First-principles data

When monoclinic Ca$_{2}$Ir$_{2}$In$_{3}$Ge (Cm, monoclinic) is calculated with r2SCAN, the elastic stiffness C11 is 101 GPa, the elastic stiffness C12 is 51.7 GPa, the elastic stiffness C13 is 45.8 GPa, the elastic stiffness C22 is 141 GPa, the elastic stiffness C23 is 87.3 GPa and the elastic stiffness C33 is 107 GPa.

We ran r2SCAN+U+rVV10 on monoclinic FeC$_{2}$O$_{4}$·2H$_{2}$O (C2/c, monoclinic) and found that its elastic stiffness C11 is 21.6 GPa, its elastic stiffness C12 is 11.6 GPa, its elastic stiffness C13 is 16.9 GPa, its elastic stiffness C22 is 167 GPa, its elastic stiffness C23 is 36.0 GPa and its elastic stiffness C33 is 111 GPa.